First-principles data

crystal & theory & remark & result \\
\hline
ZrN/AlGaAs2(001) metal-semiconductor junction & r2SCAN with HSE06 band edges & this method failed a lab check: a barrier's change between two contacts on one III–V crystal; this method failed a lab check: a barrier's change between two nitrides or other such compounds on Si or Ge & n-type barrier height 1.06 eV; p-type barrier height 0.68 eV \\
film of Nb(100) on MgF2(100), coincidence cell 3 & r2SCAN+rVV10 with HSE06 band edges & this method failed a lab check: a barrier's change between two metals on one substrate & n-type barrier height 2.16 eV; p-type barrier height 7.47 eV \\
TiO2(001) (anatase type)–Os(0001) interface & r2SCAN+rVV10 with HSE06 band edges & - & n-type barrier height 0.58 eV \\
LaSi on diamond(110) & r2SCAN with HSE06 band edges & this method failed its lab check & n-type barrier height 4.29 eV; p-type barrier height 1.01 eV \\
TaB2 on AlAs(110) & r2SCAN with HSE06 band edges & this method failed a lab check: a barrier's change between two contacts on one III–V crystal; this method failed a lab check: a barrier's change between two nitrides or other such compounds on Si or Ge & n-type barrier height 0.428 eV; p-type barrier height 1.56 eV \\
film of Cu(111) on Mg2Si(111) & r2SCAN+rVV10 with HSE06 band edges & this method failed a lab check: a barrier's change between two metals on one substrate & n-type barrier height -0.0673 eV; p-type barrier height 0.605 eV \\
Im-3m Nb(110) on P31c Si3N4(10-10) & r2SCAN+rVV10 with HSE06 band edges & this method failed a lab check: a barrier's change between two metals on one substrate & n-type barrier height 3.66 eV; p-type barrier height 2.48 eV \\
film of RuAl(100) on PbZrO3(001) & r2SCAN+rVV10 with HSE06 band edges & this method failed a lab check: a barrier's change between two metals on one substrate & n-type barrier height 1.55 eV; p-type barrier height 1.99 eV \\
a-Hf0.6Mg0.4O1.37N0.15/4H-SiC interface & r2SCAN with hybrid band edges & a learned potential made the glass; this method failed a lab check: barrier for electrons & conduction-band offset ΔEc (barrier for electrons) 0.706 eV \\
ErH2/AlAs(110) metal-semiconductor junction & r2SCAN with HSE06 band edges & this method failed its lab check; 4f levels left out & n-type barrier height 0.66 eV; p-type barrier height 1.33 eV \\
film of Ni3S2(10-11) on PdS(001) & r2SCAN+rVV10 with HSE06 band edges & this method failed a lab check: a barrier's change between two metals on one substrate & n-type barrier height -0.01 eV; p-type barrier height 0.89 eV \\
film of NbP(001) on MgH2(100) & r2SCAN+rVV10 with HSE06 band edges & this method failed a lab check: a barrier's change between two metals on one substrate & n-type barrier height 1.84 eV; p-type barrier height 3.04 eV \\
a-Ta0.6Zr0.4O2.3/4H-SiC interface & r2SCAN with hybrid band edges & a learned potential made the glass; this method failed a lab check: barrier for electrons & conduction-band offset ΔEc (barrier for electrons) 0.312 eV \\
film of PdTe(10-10) on BaAgP(10-10) & r2SCAN+rVV10 with HSE06 band edges & this method failed a lab check: a barrier's change between two metals on one substrate & n-type barrier height 0.84 eV; p-type barrier height -0.11 eV \\
a-HfSiO4/MoS2 monolayer interface & r2SCAN with hybrid band edges & a learned potential made the glass; this method failed its lab check & conduction-band offset ΔEc (barrier for electrons) 2.387 eV; valence-band offset ΔEv (barrier for holes) 3.086 eV \\
P-3m1 Sb2Te(0001) on P3121 BaZnO2(0001) & r2SCAN+rVV10 with HSE06 band edges & this method failed a lab check: a barrier's change between two metals on one substrate & n-type barrier height 1.81 eV; p-type barrier height 2.17 eV \\